DFT results

Crystal & Space group & Method & Remark & Result \\
\hline
ScAg$_{2}$AsSe$_{4}$ & #74 & PET-MAD-S 1.6 (machine-learned potential) & - & unit-cell volume (Z = 4) 698.4 Å³ \\
Ca$_{4}$Se$_{3}$ & #166 & DFT-r2SCAN & - & volume of the unit cell (hexagonal axes, 21 atoms) 609.0 Å³ \\
W$_{2}$Si & #140 & DFT-r2SCAN & - & cell volume V 172.7 Å³; number of formula units Z 4 \\
TiZr$_{2}$Si$_{2}$ & #127 & DFT-PBEsol & - & unit cell volume (10 atoms) 172.5 Å³; volume per atom 17.25 Å³ \\
ZnCdSSe & #156 & Stillinger-Weber (force field) & - & unit cell volume 188.5 Å³; number of formula units Z 2; volume per atom 23.57 Å³ \\
Ni$_{2}$TiZrSi$_{2}$ & #160 & DFT-r2SCAN & - & volume of the conventional unit cell (hexagonal axes) 273.7 Å³; number of formula units Z 3 \\
ThLi$_{8}$Se$_{6}$ & #148 & DFT-r2SCAN & - & volume of the conventional unit cell (hexagonal axes) 923.4 Å³; number of atoms in the cell 45 \\
Sc2Co4BCSi2 & Amm2 & HISS & - & conventional cell volume 220.7 Å³; number of atoms in the cell 20; volume per atom 11.03 Å³ \\
In3Ga3P2As4 & P3m1 & DFT-r2SCAN & - & unit cell volume 296.4 Å³; number of atoms in the cell 12 \\
AlAuIn$_{2}$Sb$_{4}$ & #115 & DFT-PBE & - & cell volume (Z = 1) 265.1 Å³ \\
Ti2V5Al & P4/mmm & DFT-r2SCAN & - & unit cell volume (8 atoms) 122.1 Å³ \\
SnLa$_{4}$AsSe$_{2}$ & #10 & r2SCAN+rVV10 & - & unit-cell volume 243.6 Å³; number of atoms in the cell 8 \\
TiTaCN & P4/mmm & DFT-PBEsol & - & cell volume V 40.68 Å³; number of atoms in the cell 4 \\
Mg30CoMnO32 & P4/mmm & r2SCAN+U & - & conventional cell volume 599.0 Å³; number of formula units Z 1 \\
Al$_{4}$Au$_{2}$PtPdCa$_{2}$ & #38 & r2SCAN-L & - & conventional cell volume (20 atoms) 393.7 Å³ \\
ZrPbO$_{3}$ & #99 & SevenNet-l3i5 (machine-learned potential) & - & conventional cell volume (5 atoms) 76.02 Å³ \\
GaIn$_{4}$Ti$_{5}$ & #123 & SevenNet-0 (machine-learned potential) & - & volume of the conventional unit cell (10 atoms) 184.3 Å³; volume per atom 18.43 Å³ \\
Ta$_{3}$ZrSi$_{4}$Te$_{4}$ & #107 & r2SCAN+D3(BJ) & - & unit-cell volume 509.1 Å³; number of formula units Z 2 \\
AlB$_{3}$N$_{4}$ & #25 & DFT (LDA) & - & volume of the conventional unit cell 77.28 Å³; number of formula units Z 1 \\
AuGeAs & #5 & r2SCAN+rVV10 & - & conventional cell volume 255.7 Å³; number of atoms in the cell 12 \\
TiPbAs$_{2}$O$_{8}$ & #12 & DFT-r2SCAN & - & unit cell volume 337.2 Å³; number of formula units Z 2 \\
TaTiSi$_{2}$ & #187 & PET-OMAD-S (machine-learned potential) & - & unit cell volume 60.46 Å³; number of atoms in the cell 4 \\
Ti$_{3}$GeN & #63 & DFT-r2SCAN & - & conventional cell volume (20 atoms) 267.2 Å³ \\
PdPtSi & #119 & MACE-MPA-0 (machine-learned potential) & doubtful & cell volume V (6 atoms) 93.80 Å³ \\